MACE-MPA-0 (machine-learned potential) predicts that TiVC in R3m has an elastic constant C44 of 16.41 GPa, a Poisson's ratio from the Hill-averaged bulk and shear moduli of 0.409, a longitudinal acoustic velocity (polycrystalline average) of 6.531 km/s, a shear sound speed (polycrystalline) of 2.568 km/s and a Debye temperature from elastic constants of 378.6 K. PET-MAD-S 1.6+D3(BJ) (machine-learned potential) predicts that B2NP in No. 115 has an elastic constant C44 of 244.4 GPa, a Poisson's ratio from the Hill-averaged bulk and shear moduli of 0.165, an empirical Vickers hardness estimate of 31.12 GPa, a longitudinal acoustic velocity (polycrystalline average) of 12.59 km/s, a shear sound speed (polycrystalline) of 7.973 km/s and a Debye temperature from elastic constants of 1278 K.